| Crystal | Space group | Case | Theory | Cleavage energy E_cl [J m-2] |
|---|---|---|---|---|
| MgBi2Te4 | R-3m | sheet, 1 layer | r2SCAN+D3(BJ) | 0.3 |
| monoclinic WMoSSe3 | Pm | freestanding sheet, 2-layer-thick film | r2SCAN+D3(BJ) | 0.5 |
| monoclinic In2SSe2 | C2/m | freestanding sheet, 2-layer-thick film | r2SCAN+D3(BJ) | 0.3 |
| monoclinic Bi2Sb4SeTe8 | Cm | freestanding sheet, 1-layer-thick film | PET-OMat-S+D3(BJ) (machine-learned potential) | 0.4 |
| ZnTe | R-3m | sheet, 3 layers | rVV10 | 0.4 |
| monoclinic tellurium disulfide (TeS2) | C2 | freestanding sheet, 2-layer-thick film | PET-OMat-S+D3(BJ) (machine-learned potential) | 0.4 |
| orthorhombic Tl2O2ClBr | Pmm2 | freestanding sheet, 1-layer-thick film | r2SCAN+D3(BJ) | 0.2 |
| orthorhombic GeSbTe | Pnna | freestanding sheet, 2-layer-thick film | rVV10 | 0.4 |
| monoclinic Bi2STeI2 | Pm | freestanding sheet, 3-layer-thick film | PET-OMat-S+D3(BJ) (machine-learned potential) | 0.3 |
| monoclinic thiodithiazyl dichloride (N2S3Cl2) | P2_1 | freestanding sheet, 2-layer-thick film | r2SCAN+D3(BJ) | 0.3 |
| rhombohedral Nb2CSe2 | R-3m | freestanding sheet, 2-layer-thick film | r2SCAN+D3(BJ) | 0.5 |
| trigonal bismuth selenobromide (BiSeBr) | P3m1 | freestanding sheet, 1-layer-thick film | LDA | 0.2 |